| formula | symmetry | functional | result |
|---|---|---|---|
| Ca₄V₃O₇ | R3̄ | HSE06 | unit cell volume (hexagonal axes, Z = 6) 996.2 Å³ |
| SiMo₄Ge₇ | Pm | PET-OMAD-S (machine-learned potential) | conventional cell volume 183.0 Å³; number of formula units Z 1 |
| In₃PS₃ | Cm | r2SCAN | volume of the conventional unit cell (Z = 2) 377.4 Å³ |
| SrScAu₂Ga₂ | P3̄m1 | r2SCAN | cell volume 129.7 Å³; number of atoms in the cell 6 |
| Li₃LuO₃ | R3̄ | HSE06 | unit cell volume (hexagonal axes) 440.6 Å³; number of formula units Z 6; volume per atom 10.49 Å³ |
| ordered Ge₀.₅Si₀.₅S₂ | I4̄ | PBEsol | unit cell volume (12 atoms) 270.8 Å³ |
| InCuF₂Cl₂ | P4mm | PBE+D3(BJ) | unit-cell volume (6 atoms) 102.2 Å³ |
| rutile platinum dioxide | - | PBE | unit cell volume 68.40 Å³; number of formula units Z 2 |
| AlPN₂ | Amm2 | PBE+D3(BJ) | volume of the conventional unit cell (Z = 6) 282.1 Å³ |
| Fe₈Ga | I4/mmm | r2SCAN+rVV10 | cell volume 213.1 Å³; number of formula units Z 2 |
| Sc₂ZnAl | P4/mmm | HSE06 | conventional cell volume 76.08 Å³; number of formula units Z 1; volume per atom 19.02 Å³ |
| Pt2CdAl | P4/mmm | MACE-MPA-0 (machine-learned potential) | volume of the conventional unit cell 64.23 Å³; number of formula units Z 1 |
| calcium gallate | P2₁/m | r2SCAN+rVV10 | unit cell volume 163.0 Å³; number of formula units Z 2; volume per atom 11.64 Å³ |
| NiAs-type magnesium sulfide | - | r2SCAN+D3(BJ) | conventional cell volume (4 atoms) 69.40 Å³ |
| Zn₂OSe | P4/nmm | SevenNet-l3i5 (machine-learned potential) | unit cell volume 123.0 Å³; number of formula units Z 2 |
| CoAsTe | P2₁/c | r2SCAN | cell volume (Z = 4) 221.2 Å³ |